When Mg2SnSiP4 (space group I-4) is calculated with r²SCAN+rVV10, the conventional cell volume (16 atoms) is 362.7 Å³.